First-principles data

compound & space group & method & refractive index at 589 nm with excitons \\
\hline
BaSiN2 & I-42d & HSE06+BSE & 2.515 \\